Simulation summary

Task: estimate the DFT-r2SCAN result for sodium octafluorotantalate (C2/c) (+2% (100) biaxial strain, out-of-plane dimension fixed).
Answer: mean in-plane stress (negative in compression) 1.935 GPa